SrAg$_2$SiSe$_4$ [I222, orthorhombic], holes by HSE06 + SOC -> S (900 K, doping 1e+18 cm⁻³) 500 uV/K, S (900 K, doping 1e+19 cm⁻³) 308 uV/K, S (900 K, doping 1e+20 cm⁻³) 134 uV/K
YbZnSn [P6$_3$mc, hexagonal], holes by r²SCAN + SOC (remark: The undoped crystal's own electrons and holes change the coefficient by 10 μV/K or more up to 10²¹ per cm³ at 300 K, up to 10²¹ at 600 K and up to 10²¹ at 900 K, and the second set's often at heavier doping and lower temperature too. Those values, of which some even have their sign reversed, hang on the overlap, and on giving electrons and holes the same relaxation time. r2SCAN can close a real gap) -> S (900 K, doping 1e+18 cm⁻³) -67 uV/K, S (900 K, doping 1e+19 cm⁻³) -67 uV/K, S (900 K, doping 1e+20 cm⁻³) -68 uV/K, S (900 K, doping 1e+21 cm⁻³) -72 uV/K
MgS [R3m, rhombohedral], holes by r²SCAN + SOC -> S (900 K, doping 1e+18 cm⁻³) 810 uV/K, S (900 K, doping 1e+19 cm⁻³) 612 uV/K, S (900 K, doping 1e+20 cm⁻³) 416 uV/K, S (900 K, doping 1e+21 cm⁻³) 236 uV/K
Cs$_2$U$_2$O$_7$ [C2/m, monoclinic], holes by r²SCAN + SOC (remark: The undoped crystal's own electrons and holes change the coefficient by 10 μV/K or more up to 10¹⁸ per cm³ at 900 K, and the second set's often at heavier doping and lower temperature too. Those values hang on the gap, and on giving electrons and holes the same relaxation time. r2SCAN usually makes a gap too narrow. HSE06 gives these bands a gap of 2.96 eV) -> S (900 K, doping 1e+18 cm⁻³) 718 uV/K, S (900 K, doping 1e+19 cm⁻³) 532 uV/K, S (900 K, doping 1e+20 cm⁻³) 335 uV/K, S (900 K, doping 1e+21 cm⁻³) 141 uV/K
BaAs$_2$O$_6$ [P-31m, trigonal], holes by HSE06 + SOC -> S (900 K, doping 1e+18 cm⁻³) 877 uV/K, S (900 K, doping 1e+19 cm⁻³) 679 uV/K, S (900 K, doping 1e+20 cm⁻³) 480 uV/K, S (900 K, doping 1e+21 cm⁻³) 283 uV/K
Sr$_2$ZnP$_2$ [Cmc2$_1$, orthorhombic], holes by r²SCAN + SOC -> S (900 K, doping 1e+18 cm⁻³) 612 uV/K, S (900 K, doping 1e+19 cm⁻³) 421 uV/K, S (900 K, doping 1e+20 cm⁻³) 239 uV/K, S (900 K, doping 1e+21 cm⁻³) 108 uV/K
GaTe [R-3m, rhombohedral], electrons by HSE06 + SOC -> S (900 K, doping 1e+18 cm⁻³) -414 uV/K, S (900 K, doping 1e+19 cm⁻³) -364 uV/K, S (900 K, doping 1e+20 cm⁻³) -181 uV/K
CaCd$_2$P$_2$ [P-3m1, trigonal], holes by HSE06 + SOC -> S (900 K, doping 1e+18 cm⁻³) 659 uV/K, S (900 K, doping 1e+19 cm⁻³) 461 uV/K, S (900 K, doping 1e+20 cm⁻³) 267 uV/K, S (900 K, doping 1e+21 cm⁻³) 100 uV/K
YCuSnSe$_2$S [Cmcm, orthorhombic], holes by r²SCAN + SOC -> S (900 K, doping 1e+18 cm⁻³) 740 uV/K, S (900 K, doping 1e+19 cm⁻³) 548 uV/K, S (900 K, doping 1e+20 cm⁻³) 354 uV/K, S (900 K, doping 1e+21 cm⁻³) 174 uV/K
scheelite LuVO$_4$, holes by HSE06 + SOC -> S (900 K, doping 1e+18 cm⁻³) 853 uV/K, S (900 K, doping 1e+19 cm⁻³) 655 uV/K, S (900 K, doping 1e+20 cm⁻³) 457 uV/K, S (900 K, doping 1e+21 cm⁻³) 259 uV/K
Ir$_2$Se$_3$ [R-3c, rhombohedral], holes by r²SCAN + SOC (remark: The undoped crystal's own electrons and holes change the coefficient by 10 μV/K or more up to 10¹⁸ per cm³ at 600 K and up to 10¹⁹ at 900 K, and the second set's often at heavier doping and lower temperature too. Those values hang on the gap, and on giving electrons and holes the same relaxation time. r2SCAN usually makes a gap too narrow. HSE06 gives these bands a gap of 1.07 eV) -> S (900 K, doping 1e+18 cm⁻³) 61 uV/K, S (900 K, doping 1e+19 cm⁻³) 230 uV/K, S (900 K, doping 1e+20 cm⁻³) 321 uV/K, S (900 K, doping 1e+21 cm⁻³) 163 uV/K
CaTiTeO$_6$ [P-31c, trigonal], holes by r²SCAN + SOC (remark: The holes are so heavy that they may hop rather than move in bands, which the calculation assumes) -> S (900 K, doping 1e+18 cm⁻³) 883 uV/K, S (900 K, doping 1e+19 cm⁻³) 684 uV/K, S (900 K, doping 1e+20 cm⁻³) 486 uV/K, S (900 K, doping 1e+21 cm⁻³) 286 uV/K
RbCuO [I4/mmm], holes by r²SCAN + SOC (remark: The undoped crystal's own electrons and holes change the coefficient by 10 μV/K or more up to 10¹⁸ per cm³ at 900 K, and the second set's often at heavier doping and lower temperature too. Those values hang on the gap, and on giving electrons and holes the same relaxation time. r2SCAN usually makes a gap too narrow; The holes are so heavy that they may hop rather than move in bands, which the calculation assumes) -> S (900 K, doping 1e+18 cm⁻³) 716 uV/K, S (900 K, doping 1e+19 cm⁻³) 574 uV/K, S (900 K, doping 1e+20 cm⁻³) 376 uV/K, S (900 K, doping 1e+21 cm⁻³) 170 uV/K
natroxalate (Na$_2$C$_2$O$_4$), electrons by r²SCAN + SOC -> S (900 K, doping 1e+18 cm⁻³) -771 uV/K, S (900 K, doping 1e+19 cm⁻³) -572 uV/K, S (900 K, doping 1e+20 cm⁻³) -375 uV/K, S (900 K, doping 1e+21 cm⁻³) -182 uV/K
ZrSiSe [P4/nmm, tetragonal], electrons by HSE06 + SOC -> S (900 K, doping 1e+18 cm⁻³) 15 uV/K, S (900 K, doping 1e+19 cm⁻³) 14 uV/K, S (900 K, doping 1e+20 cm⁻³) 1 uV/K, S (900 K, doping 1e+21 cm⁻³) -59 uV/K
Be$_2$PN$_3$ [Cmc2$_1$, orthorhombic], electrons by r²SCAN + SOC -> S (900 K, doping 1e+18 cm⁻³) -623 uV/K, S (900 K, doping 1e+19 cm⁻³) -427 uV/K, S (900 K, doping 1e+20 cm⁻³) -252 uV/K, S (900 K, doping 1e+21 cm⁻³) -143 uV/K